Q: What does r²SCAN give for trigonal KNaPtH6 (space group P312)?
A: The cohesive energy with spin-orbit coupling is 2.73 eV/atom.

Q: What does r²SCAN give for CaHf2WO8 (space group Cmmm)?
A: The cohesive energy with spin-orbit coupling is 6.92 eV/atom.

Task: estimate the r2SCAN+rVV10 result for monoclinic NaCaTaS4 (space group P2_1/m).
Answer: cohesive energy with spin-orbit coupling 4.88 eV/atom